Calculated properties

CsBaCrCl6 (P312, trigonal) | r2SCAN+U+rVV10 | electron band mass: 16.00 m_e
Ag2SeO3 (P21/c), interstitial O, in equilibrium with the phases into which the crystal would decompose | r2SCAN with HSE06 band edges (remark: further charges may be stable) | defect formation energy at mid-gap: 1.27 eV
CuMn2(AsO4)2 (P-1, triclinic) | r2SCAN+U | elastic modulus c45: -3.3 GPa | elastic modulus c46: 6.9 GPa | elastic modulus c56: -5.6 GPa
AgZn2InTe4 (I-42m, tetragonal), at 300 K | r2SCAN+rVV10 | κ_L ∥ a (within one 100 nm grain): 2.0 W/m·K | single-grain lattice thermal conductivity κ_l (b axis, 100 nm grain): 2.0 W/m·K | grain-interior phonon thermal conductivity parallel to c at 100 nm grain size: 1.6 W/m·K